Calculated properties

crystal & space group & theory & result \\
\hline
La2Ni4CuB4 & C2/m & DFT (r2SCAN) & unscreened intraband plasma energy 2.36 eV; minimum unscreened ħω_p over polarizations 2.06 eV; lowest-energy plasmon 14.59 eV; solar absorptivity of the opaque material 48 %; T_vis of a 10 nm film 26 %; width of the hyperbolic region 0.00 eV \\
Hf3Ni2PtZn3 & P-62m & DFT (r2SCAN) & unscreened intraband plasma energy 4.00 eV; minimum unscreened ħω_p over polarizations 3.31 eV; lowest-energy plasmon 13.86 eV; solar absorptivity of the opaque material 43 %; T_vis of a 10 nm film 18 %; width of the hyperbolic region 0.00 eV \\
Y6Ge2AsSe3 & C2/m & r2SCAN+rVV10 & unscreened intraband plasma energy 3.28 eV; minimum unscreened ħω_p over polarizations 3.15 eV; lowest-energy plasmon 0.85 eV; width of the transparency window above the plasmon 0.00 eV; solar absorptivity of the opaque material 63 %; T_vis of a 10 nm film 45 % \\
Ag2CuSb & P4/mmm & DFT (r2SCAN) & unscreened intraband plasma energy 7.36 eV; minimum unscreened ħω_p over polarizations 7.16 eV; lowest-energy plasmon 13.16 eV; solar absorptivity of the opaque material 32 %; T_vis of a 10 nm film 23 %; width of the hyperbolic region 0.00 eV \\